With r2SCAN, we obtain for CaYAgZn [P4mm] a volume of 24.0 Å³ per atom.
With r2SCAN+U, we obtain for PuO2(SO4) [P21/c] a volume of 16.4 Å³ per atom.